First-principles data

r2SCAN+rVV10 with HSE06 band edges predicts that a Si (110)/BeTe (110) heterostructure has an Ev(Si) - Ev(BeTe) of 0.25 eV. HSE06 gives a ZnSnAs2 (110)/GaSb (110) heterostructure (remark: not checked against measurements) an Ev(ZnSnAs2) - Ev(GaSb) of -0.53 eV and an Ec(ZnSnAs2) - Ec(GaSb) of -0.51 eV. r2SCAN+rVV10 predicts that a ZnSiAs2 (110)/InGaP2 (112) [zincblende (110)] heterostructure, coincidence cell 3 (remark: not checked against measurements) has an Ev(ZnSiAs2) - Ev(InGaP2) of 0.23 eV and an Ec(ZnSiAs2) - Ec(InGaP2) of 0.17 eV. r2SCAN+rVV10 with HSE06 band edges gives an Ag2GeS3 (100)/GeS (100) heterostructure an Ev(Ag2GeS3) - Ev(GeS) of -0.768 eV and an Ec(Ag2GeS3) - Ec(GeS) of -0.836 eV. r2SCAN+rVV10 with HSE06 band edges gives Cmcm Gd3NbO7(100) on Pnma Ca2Si(011) (remark: 4f levels left out) an Ev(Gd3NbO7) - Ev(Ca2Si) of -3.04 eV and an Ec(Gd3NbO7) - Ec(Ca2Si) of 0.539 eV. r2SCAN+rVV10 with HSE06 band edges gives a ZrOS (110)/Sb2Se3 (100) heterostructure an Ev(ZrOS) - Ev(Sb2Se3) of -0.94 eV and an Ec(ZrOS) - Ec(Sb2Se3) of 1.20 eV. r2SCAN+rVV10 with HSE06 band edges predicts that P63mc InN(10-10) on P4/nmm SrTiN2(001) has an Ev(InN) - Ev(SrTiN2) of -0.542 eV and an Ec(InN) - Ec(SrTiN2) of -1.77 eV. r2SCAN+rVV10 with HSE06 band edges gives a PbS (110)/AlInN2 (100) [wurtzite (11-20)] heterostructure an Ev(PbS) - Ev(AlInN2) of 1.44 eV. r2SCAN+rVV10 with HSE06 band edges gives an YNiBi (100)/MgTa2O6 (100) heterostructure an Ev(YNiBi) - Ev(MgTa2O6) of 4.42 eV and an Ec(YNiBi) - Ec(MgTa2O6) of 0.194 eV. r2SCAN+rVV10 with HSE06 band edges predicts that a CaCl2 (100)/Sb2TeSe2 (0001) heterostructure has an Ev(CaCl2) - Ev(Sb2TeSe2) of -3.90 eV and an Ec(CaCl2) - Ec(Sb2TeSe2) of 2.64 eV. r2SCAN+rVV10 with HSE06 band edges predicts that a Si (111)/MgAl2C2 (0001) heterostructure has an Ev(Si) - Ev(MgAl2C2) of 0.285 eV and an Ec(Si) - Ec(MgAl2C2) of -1.13 eV. r2SCAN+rVV10 with HSE06 band edges gives Pm-3m CsHgF3(110) on F-43m InSb(110) an Ev(CsHgF3) - Ev(InSb) of -1.76 eV and an Ec(CsHgF3) - Ec(InSb) of 0.486 eV. r2SCAN+rVV10 with HSE06 band edges predicts that a Ca2ZnN2 (001)/CaBr2 (100) heterostructure has an Ev(Ca2ZnN2) - Ev(CaBr2) of 5.00 eV and an Ec(Ca2ZnN2) - Ec(CaBr2) of 0.714 eV. r2SCAN+rVV10 with HSE06 band edges gives a SnS2 (0001)/cubic GaN (111)A heterostructure an Ev(SnS2) - Ev(GaN) of 0.750 eV and an Ec(SnS2) - Ec(GaN) of 0.0292 eV. r2SCAN+rVV10 with HSE06 band edges gives a Na3Sb (10-11)/Ba3P2O8 (01-15) heterostructure an Ev(Na3Sb) - Ev(Ba3P2O8) of 3.81 eV and an Ec(Na3Sb) - Ec(Ba3P2O8) of -2.36 eV. r2SCAN+rVV10 with HSE06 band edges predicts that a WSe2 (0001)/GaSe (0001) (P6_3/mmc) heterostructure has an Ev(WSe2) - Ev(GaSe) of 0.403 eV and an Ec(WSe2) - Ec(GaSe) of 0.0250 eV.